{"compound": "Mg2Si(110)/BeSe(110) interface", "method": "r2SCAN+rVV10 with HSE06 band edges", "valence band lineup (Mg2Si measured from BeSe) [eV]": 1.46, "conduction band lineup (Mg2Si measured from BeSe) [eV]": -1.34}
{"compound": "ScCl3(0001)/BaS(100) interface", "method": "r2SCAN+rVV10 with HSE06 band edges", "valence band lineup (ScCl3 measured from BaS) [eV]": -3.72, "conduction band lineup (ScCl3 measured from BaS) [eV]": -1.63}
{"compound": "CuPN2(101)/RbTbSe2(10-14) interface", "method": "r2SCAN+rVV10 with HSE06 band edges", "remark": "4f levels left out", "valence band lineup (CuPN2 measured from RbTbSe2) [eV]": -0.31, "conduction band lineup (CuPN2 measured from RbTbSe2) [eV]": 0.44}
{"compound": "Na2HgO2(110)/ZnSe(110) interface", "method": "r2SCAN+rVV10 with HSE06 band edges", "valence band lineup (Na2HgO2 measured from ZnSe) [eV]": -1.63, "conduction band lineup (Na2HgO2 measured from ZnSe) [eV]": -1.18}
{"compound": "P4/nmm LaOCl(001) on I41/amd YPO4(110)", "method": "r2SCAN+rVV10 with HSE06 band edges", "valence band lineup (LaOCl measured from YPO4) [eV]": 0.95, "conduction band lineup (LaOCl measured from YPO4) [eV]": -1.32}
{"compound": "InGaP2(112) [zincblende (110)]/ZnSnP2(110) interface, coincidence cell 3", "method": "r2SCAN+rVV10 with dielectric-dependent hybrid r2SCAN band edges", "remark": "not checked against measurements", "valence band lineup (InGaP2 measured from ZnSnP2) [eV]": -0.06, "conduction band lineup (InGaP2 measured from ZnSnP2) [eV]": 0.05}
{"compound": "GaAs(111)B/Ba2ZnN2(101) interface, coincidence cell 4", "method": "r2SCAN+rVV10 with HSE06 band edges", "valence band lineup (GaAs measured from Ba2ZnN2) [eV]": 0.846, "conduction band lineup (GaAs measured from Ba2ZnN2) [eV]": 0.968}
{"compound": "Bi2O2Se(101)/Na2PtO2(011) interface", "method": "r2SCAN+rVV10 with HSE06 band edges", "valence band lineup (Bi2O2Se measured from Na2PtO2) [eV]": -0.496, "conduction band lineup (Bi2O2Se measured from Na2PtO2) [eV]": -2.74}